| Formula | Symmetry | Functional | Result |
|---|---|---|---|
| MnFeF4 | P-4m2 | PBE+U | cell volume 72.54 Å³; number of atoms in the cell 6 |
| MgAs4 | P21/c | PBEsol+D3 | cell volume (Z = 2) 227.3 Å³; volume per atom 22.73 Å³ |
| NaLi2CuS2 | P-6m2 | SevenNet-0 (machine-learned potential) | cell volume 98.39 Å³; number of atoms in the cell 6 |
| In2B2P3As | P-4m2 | DFT (PBEsol) | cell volume 144.2 Å³; number of formula units Z 1; volume per atom 18.02 Å³ |
| wurtzstannite copper zinc tin sulphide | - | DFT (r2SCAN) | cell volume (Z = 2) 317.0 Å³; volume per atom 19.81 Å³ |
| Ti5Ru3 | Im-3m | DFT (PBEsol) | cell volume 232.1 Å³; number of formula units Z 2 |
| zinc-blende SnGe | - | GFN1-xTB (tight binding) | cell volume (8 atoms) 226.2 Å³; volume per atom 28.28 Å³ |
| elemental potassium | Im-3m | DFT (r2SCAN) | cell volume 152.8 Å³; number of atoms in the cell 2 |
| silicon(IV) fluoride | I-43m | PET-MAD-S 1.6+D3(BJ) (machine-learned potential) | cell volume 150.7 Å³; number of atoms in the cell 10; volume per atom 15.07 Å³ |
| Ba2MgAs2 | Ibam | DFT (PBE) | cell volume (Z = 4) 649.4 Å³; volume per atom 32.47 Å³ |
| Zn3CdHg2S6 | P1 | PBEsol0 | cell volume 262.0 Å³; number of atoms in the cell 12; volume per atom 21.84 Å³ |
| diindium monoxide | Pn-3m | revPBE | cell volume (Z = 2) 144.6 Å³ |
| Cd3Se2Te | P3m1 | DFT (r2SCAN) | cell volume (12 atoms) 371.1 Å³ |
| RhNi3Al4 | P4/mmm | rVV10 | cell volume (Z = 1) 101.3 Å³ |
| Ca2CoTaO6 | P21/c | r2SCAN+U | cell volume (20 atoms) 220.6 Å³; volume per atom 11.03 Å³ |
| V3CrSe8 | P-3m1 | r2SCAN+rVV10 | cell volume 245.7 Å³; number of formula units Z 1 |
| Cs2HgPuBr6 | Pmmn | r2SCAN+U | cell volume 940.0 Å³; number of formula units Z 2; volume per atom 47.00 Å³ |
| Rh3Cu2 | R-3m | optPBE-vdW | cell volume (hexagonal axes, 15 atoms) 203.1 Å³ |
| Th2Os2Pb | Cmmm | DFT (r2SCAN) | cell volume 244.1 Å³; number of formula units Z 2 |
| Ga3AsSb2 | Imm2 | DFT (PBE) | cell volume 334.4 Å³; number of formula units Z 2 |
| KNa5P2 | Immm | r2SCAN+rVV10 | cell volume 460.0 Å³; number of formula units Z 2 |
| Si3GeO8 | Pmmm | DFT (r2SCAN) | cell volume 98.01 Å³; number of formula units Z 1 |
| Au2Ag3 | Immm | DFT (PBEsol) | cell volume 167.5 Å³; number of atoms in the cell 10 |
| Cs2KBiBr6 | Fm-3m | DFT (PBEsol) | cell volume 1642 Å³; number of atoms in the cell 40 |